Within DFT-PBE, CaTi<sub>2</sub>B<sub>6</sub> (P6/mmm) is found to have a magnetic moment of 0.00 μB per formula unit. Within DFT-PBEsol, Ru4GeSn (P-6m2) (remark: another spin order may be lower) is found to have a net moment of 1.18 μB/formula unit.